| Crystal | Space group | Theory | Volume-normalized absorption cross section of a small nanosphere in water (400–700 nm) [μm²/μm³] | Volume-normalized absorption cross section of a small nanosphere in water (700–1350 nm) [μm²/μm³] |
|---|---|---|---|---|
| YCuAl11 | C2/m | r2SCAN | 6.0 | 1.4 |
| Hf4SiAs | P4/mcc | r2SCAN | 13 | 4.8 |
| La4Ru3C5 | C2/m | r2SCAN | 17 | 6.4 |
| MgRh2IrB | P4/mmm | r2SCAN | 13 | 5.6 |